At the r²SCAN level, Cs₂KMgF₆ (space group Fm3̄m, No. 225) shows a field gradient Vzz (Cs) of -0.126 ×10²¹ V/m², a field gradient's asymmetry (Cs) of 0.00, a quadrupole coupling size (Cs) of 0.010 MHz, a highest NQR line (Cs) of 0.002 MHz, a field gradient Vzz (K) of -0.008 ×10²¹ V/m² and a field gradient's asymmetry (K) of 0.00.

According to r2SCAN+rVV10, C₁₂H₁₂AgK₅N₂O₂₂S₄ (space group P1̄, No. 2) has a field gradient Vzz (Ag) of -13.4 ×10²¹ V/m², a field gradient's asymmetry (Ag) of 0.78, a field gradient Vzz (N) of -2.19 ×10²¹ V/m², a field gradient's asymmetry (N) of 0.79, a quadrupole coupling size (N) of 1.08 MHz and a highest NQR line (N) of 1.02 MHz.

According to r²SCAN, Ag₁₄ZnSn (space group Amm2, No. 38) has a field gradient Vzz (Zn) of -0.89 ×10²¹ V/m², a field gradient's asymmetry (Zn) of 0.43, a quadrupole coupling size (Zn) of 2.63 MHz and a highest NQR line (Zn) of 0.763 MHz.

According to r²SCAN, LaYRu₂Zn (space group Imm2, No. 44) has a field gradient Vzz (Ru) of -9.41 ×10²¹ V/m², a field gradient's asymmetry (Ru) of 0.46, a quadrupole coupling size (Ru) of 105 MHz, a highest NQR line (Ru) of 30.2 MHz, a field gradient Vzz (Zn) of 9.23 ×10²¹ V/m² and a field gradient's asymmetry (Zn) of 0.57.

At the r2SCAN+rVV10 level, SnF4 (space group Ccce) shows a field gradient Vzz (Sn) of 7.34 ×10²¹ V/m², a field gradient's asymmetry (Sn) of 0.39, a field gradient Vzz (F) of 12.2 ×10²¹ V/m² and a field gradient's asymmetry (F) of 0.75.

According to r²SCAN, Y₂Cu₃AuGe₄ (space group P4̄m2, No. 115) has a field gradient Vzz (Y) of 2.54 ×10²¹ V/m² and a field gradient's asymmetry (Y) of 0.29.

According to r²SCAN, BaVTeO₆ (space group P3̄1c, No. 163) has a field gradient Vzz (Ba) of -7.40 ×10²¹ V/m², a field gradient's asymmetry (Ba) of 0.02, a quadrupole coupling size (Ba) of 42.2 MHz, a highest NQR line (Ba) of 21.1 MHz, a field gradient Vzz (V) of -10.6 ×10²¹ V/m² and a field gradient's asymmetry (V) of 0.10.

At the r²SCAN level, CdTeF₆ (space group R3̄, No. 148) shows a field gradient Vzz (Cd) of -2.12 ×10²¹ V/m², a field gradient's asymmetry (Cd) of 0.00, a field gradient Vzz (Te) of -1.37 ×10²¹ V/m², a field gradient's asymmetry (Te) of 0.00, a field gradient Vzz (F) of 11.5 ×10²¹ V/m² and a field gradient's asymmetry (F) of 0.21.

According to r2SCAN+rVV10, C15H17N3OS (space group P-1) has a field gradient Vzz (O) of 17.4 ×10²¹ V/m², a field gradient's asymmetry (O) of 0.74, a quadrupole coupling size (O) of 10.8 MHz, a highest NQR line (O) of 2.97 MHz, a field gradient Vzz (S) of 17.7 ×10²¹ V/m² and a field gradient's asymmetry (S) of 0.93.

According to r²SCAN, PbZrO₃ (space group Cm, No. 8) has a field gradient Vzz (Zr) of 3.76 ×10²¹ V/m², a field gradient's asymmetry (Zr) of 0.41, a quadrupole coupling size (Zr) of 16.0 MHz and a highest NQR line (Zr) of 4.66 MHz.

According to r²SCAN, Y₄AlGe₃ (space group Pmm2, No. 25) has a field gradient Vzz (Al) of 1.68 ×10²¹ V/m², a field gradient's asymmetry (Al) of 0.89, a quadrupole coupling size (Al) of 5.97 MHz and a highest NQR line (Al) of 1.61 MHz.

At the r2SCAN+rVV10 level, C₁₂H₁₄N₂O₃S (space group P1̄, No. 2) shows a field gradient Vzz (S) of 20.8 ×10²¹ V/m², a field gradient's asymmetry (S) of 0.75, a quadrupole coupling size (S) of 34.9 MHz and a highest NQR line (S) of 19.0 MHz.